First-principles data

- F8 Hg1 K2 Pb1 (P2/m): r²SCAN b-axis hole mass mh,b 2.9 m0, hole mass 2° off the a-axis 5.5 m0, valence-band hole effective mass at an angle of 2° to the reciprocal axis c* 41 m0
- K2Ca(SeO3)2 (R-3m): r²SCAN in-plane (ab) hole effective mass 7.0 m0, hole effective mass along the c axis 3.8 m0
- KTiCl3 (P1): r2SCAN+U+rVV10 hole effective mass along [100] 6.7 m0
- F2 Fr3 I1 (Immm): r2SCAN+rVV10 hole effective mass along [100] 1.4 m0, b-axis hole mass mh,b 2.2 m0
- As4 K2 Si1 Zn3 (C222): r²SCAN hole effective mass along the c axis 0.42 m0, hole effective mass along [100] 0.43 m0, b-axis hole mass mh,b 24 m0
- Ba4 Ca1 O12 U3 (C2/m): r2SCAN+U hole effective mass along [100] 14 m0, hole effective mass along the c axis 40 m0
- Ca1 Pb2 S4 Sn1 (P2/m): r2SCAN+rVV10 hole effective mass along [101] 0.091 m0, b-axis hole mass mh,b 0.10 m0, hole effective mass along [10−1] 0.10 m0
- Ba1 Nb2 O6 (Pmma): r²SCAN b-axis hole mass mh,b 1.2 m0, hole effective mass along the c axis 11 m0